| Compound | Space group | Method | Remark | Result |
|---|---|---|---|---|
| Al₂ZrGe | #139 | r²SCAN | - | net moment 0.00 μB/formula unit |
| Pd₅Hf | #65 | r²SCAN+rVV10 | - | total magnetic moment per formula unit 0.00 Bohr magnetons |
| lithium difluorophosphate (LiPO₂F₂) | #105 | r²SCAN | - | magnetic moment 0.00 μB/formula unit |
| Hf₄C₃Sb | #194 | r²SCAN+rVV10 | - | magnetic moment per formula unit 0.00 μB |
| TiAl₂MgO₆ | #14 | r²SCAN | - | magnetic moment 0.00 μB/formula unit |
| CaBiO₄CF | #54 | r²SCAN | - | magnetic moment per formula unit 0.00 μB |
| Cs₂GeV₂O₈ | #147 | r²SCAN+rVV10 | - | total spin moment 0.00 μB per formula unit |
| CrPd6Au2 | C2/m | WC | not the ground state | magnetic moment 3.37 μB per formula unit |